First-principles data

We ran r2SCAN+rVV10 on TlGa2VSe6 (thallium gallium vanadium selenide) (space group #1) and found that its formation energy per atom is -0.62 eV per atom. When CuInGe2P4 (space group #121) is calculated with r2SCAN, the formation energy per atom is -0.16 eV per atom. When Ga3PAs2 (space group #119) is calculated with LDA (remark: doubtful: it includes the strain energy of another functional's geometry), the formation energy per atom is -0.33 eV per atom. When ordered Si2.5Ge0.5C (space group #121) is calculated with LDA, the formation energy per atom is 0.28 eV per atom. When hexagonal antiperovskite LiBa3N is calculated with PBE, the formation energy per atom is -0.28 eV per atom. We ran r2SCAN on NaMo6S8 (sodium molybdenum sulfide) (space group #2) and found that its formation energy per atom is -0.84 eV per atom. When Hf2Ni2Bi3 (space group R3m) is calculated with r2SCAN, the formation energy per atom is -0.28 eV per atom. We ran r2SCAN+rVV10 on IrNbO2Cl4 (space group #12) and found that its formation energy per atom is -1.42 eV per atom.